Formula, Theory, Remark, Result, experimental value
pyrochlore Lu2Sn2O7(110)/cubic PbSe(110) interface, r2SCAN+rVV10 with HSE06 band edges, -, valence band step from PbSe to Lu2Sn2O7 -2.69 eV; conduction band step from PbSe to Lu2Sn2O7 1.45 eV, -
tetragonal CuBSe2(110)/cubic BaSnO3(110) interface, r2SCAN+rVV10 with HSE06 band edges, -, valence band step from BaSnO3 to CuBSe2 2.78 eV; conduction band step from BaSnO3 to CuBSe2 2.54 eV, -
tetragonal ZnGa2Te4(100)/tetragonal BaZrN2(001) interface, r2SCAN+rVV10 with HSE06 band edges, -, valence band step from BaZrN2 to ZnGa2Te4 0.29 eV; conduction band step from BaZrN2 to ZnGa2Te4 -0.15 eV, -
hexagonal BaNiO3(10-10)/trigonal SrMg2Sb2(0001) interface, r2SCAN+rVV10 with HSE06 band edges, -, valence band step from SrMg2Sb2 to BaNiO3 -2.63 eV; conduction band step from SrMg2Sb2 to BaNiO3 -0.72 eV, -
hexagonal BaAgSb(0001)/monoclinic Ta2O5(100) interface, r2SCAN+rVV10 with HSE06 band edges, -, valence band step from Ta2O5 to BaAgSb 4.93 eV; conduction band step from Ta2O5 to BaAgSb 0.603 eV, -
orthorhombic InBr(010)/TiO2(100) [P4_2/mnm] interface, r2SCAN+rVV10 with HSE06 band edges, -, valence band step from TiO2 to InBr 3.11 eV; conduction band step from TiO2 to InBr 1.05 eV, -
orthorhombic Sr3GeO(010)/cubic MgTe2(100) interface, r2SCAN+rVV10 with HSE06 band edges, -, valence band step from MgTe2 to Sr3GeO 0.697 eV; conduction band step from MgTe2 to Sr3GeO -0.388 eV, -
Fm-3m ZrO2(111) on P63mc ZnO(10-10), r2SCAN+rVV10 with HSE06 band edges, -, valence band step from ZnO to ZrO2 -0.47 eV; conduction band step from ZnO to ZrO2 2.00 eV, -
orthorhombic SrZrO3(010)/cubic CsPbCl3(100) interface, r2SCAN+rVV10 with HSE06 band edges, -, valence band step from CsPbCl3 to SrZrO3 -2.60 eV; conduction band step from CsPbCl3 to SrZrO3 1.15 eV, -
R-3m Bi2Se3(0001) on C2221 Y3TaO7(110), r2SCAN+rVV10 with HSE06 band edges, -, valence band step from Y3TaO7 to Bi2Se3 1.70 eV; conduction band step from Y3TaO7 to Bi2Se3 -3.15 eV, -
R-3m CuRhO2(01-12) on P4/nmm BaZrN2(001), r2SCAN+rVV10 with HSE06 band edges, -, valence band step from BaZrN2 to CuRhO2 -0.70 eV; conduction band step from BaZrN2 to CuRhO2 -0.40 eV, -
R-3m KPrTe2(10-11) on R-3 MgPdF6(11-20), r2SCAN+rVV10 with HSE06 band edges, 4f levels left out, valence band step from MgPdF6 to KPrTe2 2.19 eV; conduction band step from MgPdF6 to KPrTe2 -0.44 eV, -
"rhombohedral Sr2NBr(10-14)/hexagonal MoSe2(0001) interface, lattice match 2", r2SCAN+rVV10 with HSE06 band edges, -, valence band step from MoSe2 to Sr2NBr 0.483 eV; conduction band step from MoSe2 to Sr2NBr 1.96 eV, -
orthorhombic Ag2BaSnSe4(001)/rhombohedral Ga2O3(01-12) interface, r2SCAN+rVV10 with HSE06 band edges, -, valence band step from Ga2O3 to Ag2BaSnSe4 3.75 eV; conduction band step from Ga2O3 to Ag2BaSnSe4 -0.01 eV, -
cubic KCl(100)/monoclinic LaVO4(001) interface, r2SCAN+rVV10 with HSE06 band edges, -, valence band step from LaVO4 to KCl 0.350 eV; conduction band step from LaVO4 to KCl 1.83 eV, -
"cubic GeTe(100)/trigonal CdAs2O6(10-10) interface, lattice match 2", r2SCAN+rVV10 with HSE06 band edges, -, valence band step from CdAs2O6 to GeTe 4.87 eV; conduction band step from CdAs2O6 to GeTe 0.931 eV, -
cubic BeS(111)B/monoclinic Y2SiO5(10-1) interface, r2SCAN+rVV10 with HSE06 band edges, -, valence band step from Y2SiO5 to BeS 2.87 eV; conduction band step from Y2SiO5 to BeS 0.386 eV, -
"tetragonal Bi2O2Se(112)/cubic Si(111) interface, lattice match 3", r2SCAN+rVV10 with HSE06 band edges, -, valence band step from Si to Bi2O2Se -1.18 eV; conduction band step from Si to Bi2O2Se -1.35 eV, -
trigonal SiO2(10-10)/tetragonal SnO2(100) interface, r2SCAN+rVV10 with HSE06 band edges, -, valence band step from SnO2 to SiO2 -0.368 eV; conduction band step from SnO2 to SiO2 4.64 eV, -
Ruddlesden-Popper Ca3Ti2O7(110)/orthorhombic Ta3N5(110) interface, r2SCAN+rVV10 with HSE06 band edges, -, valence band step from Ta3N5 to Ca3Ti2O7 -2.42 eV; conduction band step from Ta3N5 to Ca3Ti2O7 -0.62 eV, -
zinc-blende ZnTe(100)/tetragonal SrS2(001) interface, r2SCAN+rVV10 with HSE06 band edges, -, valence band step from SrS2 to ZnTe -0.0833 eV; conduction band step from SrS2 to ZnTe -0.425 eV, -
monoclinic GeS2(001)/hexagonal ZnO(10-10) interface, r2SCAN+rVV10 with HSE06 band edges, -, valence band step from ZnO to GeS2 -0.253 eV; conduction band step from ZnO to GeS2 0.684 eV, -
SiO2(001) [P4_32_12]/hexagonal GaN(11-20) interface, r2SCAN+rVV10 with HSE06 band edges, -, valence band step from GaN to SiO2 -2.21 eV; conduction band step from GaN to SiO2 2.18 eV, "the interface of GaN with SiO2: valence band offset 2.4 eV (GaN's edge is the higher, ALD film, XPS); the interface of GaN with SiO2 (amorphous): conduction band offset 3.6 eV (in size, film)"
trigonal Nd2O2Se(0001)/orthorhombic Ca3GeO(110) interface, r2SCAN+rVV10 with HSE06 band edges, 4f levels left out, valence band step from Ca3GeO to Nd2O2Se -2.57 eV; conduction band step from Ca3GeO to Nd2O2Se -0.20 eV, -
cubic SrTiO3(110)/rhombohedral AlF3(10-14) interface, r2SCAN+rVV10 with HSE06 band edges, -, valence band step from AlF3 to SrTiO3 3.36 eV; conduction band step from AlF3 to SrTiO3 -4.05 eV, -
orthorhombic KCuO2(010)/paraelectric BaAl2O4(0001) interface, r2SCAN+rVV10 with HSE06 band edges, -, valence band step from BaAl2O4 to KCuO2 -0.93 eV; conduction band step from BaAl2O4 to KCuO2 -3.62 eV, -
cubic PtP2(100)/tetragonal Ba2SnO4(001) interface, r2SCAN+rVV10 with HSE06 band edges, -, valence band step from Ba2SnO4 to PtP2 3.17 eV; conduction band step from Ba2SnO4 to PtP2 0.504 eV, -
defect chalcopyrite ZnIn2Te4(100)/cubic BP(100) interface, r2SCAN+rVV10 with HSE06 band edges, -, valence band step from BP to ZnIn2Te4 0.25 eV; conduction band step from BP to ZnIn2Te4 -0.26 eV, -
trigonal SrMg2Sb2(10-11)/orthorhombic AlTaO4(010) interface, r2SCAN+rVV10 with HSE06 band edges, -, valence band step from AlTaO4 to SrMg2Sb2 3.70 eV; conduction band step from AlTaO4 to SrMg2Sb2 0.00865 eV, -
ε-GaSe(0001)/cubic SrTiO3(100) interface, r2SCAN+rVV10 with HSE06 band edges, -, valence band step from SrTiO3 to GaSe 1.55 eV; conduction band step from SrTiO3 to GaSe -0.00469 eV, -
cubic Mg2Sn(111)/trigonal La2O3(0001) interface, r2SCAN+rVV10 with HSE06 band edges, -, valence band step from La2O3 to Mg2Sn 4.24 eV; conduction band step from La2O3 to Mg2Sn -0.99 eV, -
"rhombohedral NaHF2(01-12)/cubic MgS(100) interface, lattice match 2", r2SCAN+rVV10 with HSE06 band edges, -, valence band step from MgS to NaHF2 -5.89 eV; conduction band step from MgS to NaHF2 -0.313 eV, -